Mn₂₀Si₁₂C [#10] | DFT (r2SCAN) | net magnetization 1.53 T | spin polarization of the density of states at the Fermi level -21 %
La3Cu4 [Cmcm] | DFT (r2SCAN) | La 5d PDOS per atom integrated over occupied states 2.4 | mean energy of the filled lanthanum 5d states measured from the Fermi level -1.82 eV | La 4f PDOS per atom integrated over occupied states 0.2 | mean energy of the filled lanthanum 4f states measured from the Fermi level -1.61 eV | Cu 3d PDOS per atom integrated over occupied states 9.7 | mean energy of the filled copper 3d states measured from the Fermi level -3.21 eV
Zr₅As₃S [#193] | DFT (r2SCAN) | CIELAB lightness L* 82 | a* value -4 | colour coordinate b* 15 | CIELAB chroma C* 16
TiNb₂(101̄2) [#164] | r²SCAN+rVV10 | WF 3.58 eV